DFT results

compound & space group & theory & average Bader charge of Y [e] & average Bader charge of Mg [e] & average Bader charge of Zr [e] \\
\hline
YMg$_{6}$Zr & #123 & r2SCAN & 0.91 & 0.37 & -3.14 \\